Computed values

ZrGeTe₄ (Cmc2₁)
functional: r²SCAN+D4
density: 6.14 g/cc
E_hull (compound itself excluded from the hull): -28 meV/atom

omega-phase Ti, biaxial ε∥ = -0.5%, (0001) plane
functional: GFN1-xTB (tight binding)
energy relative to the unstrained structure: 0.221 meV/atom
mean in-plane stress (negative in compression): -1.610 GPa

Lu(IO₃)(OH)₂ (P1)
functional: r²SCAN+rVV10
heat of formation: -1.55 eV per atom

Y₄AsP₂ (R3̄m)
functional: DFT-r2SCAN
volume: 25.7 Å3/atom

Li2SrHg (Fm-3m)
functional: DFT-r2SCAN
volume: 24.0 Å3/atom

Li₂ZrF₆ (P3̄1m), biaxial ε∥ = -0.5%, (0001) plane
functional: DFT-PBEsol
lowest zone-centre optic mode frequency (negative when imaginary): 161.0 cm⁻¹
mean electronic dielectric constant ε∞: 2.372
orientationally averaged refractive index in the long-wavelength limit: 1.540
double refraction (ne − no): 0.012

laitakarite (Bi₄Se₃) (R3̄m)
functional: HSE06 with spin-orbit coupling
SOC-included electronic gap at the HSE06 level: 0.00 eV
topological gap (HSE06): 0.00 eV

ScMoO₄ (C2/m)
functional: r²SCAN+rVV10
density: 4.27 g/cc
E_hull (compound itself excluded from the hull): 73 meV/atom
cohesive energy: 6.42 eV per atom